{"compound": "ε-Ti2N", "space_group": "P42/mnm", "system": "-1.2% biaxial strain in the (110) plane", "method": "r2SCAN meta-GGA", "lattice strain perpendicular to the (110) planes [%]": 0.637}
{"compound": "β-O2Pb", "system": "(110) plane strained biaxially by +0.5%", "method": "r2SCAN meta-GGA", "lattice strain perpendicular to the (110) planes [%]": -0.209}
{"compound": "C11b Cr2Al", "space_group": "I4/mmm", "system": "-0.8% biaxial strain in the (110) plane", "method": "r2SCAN meta-GGA", "lattice strain perpendicular to the (110) planes [%]": 0.505}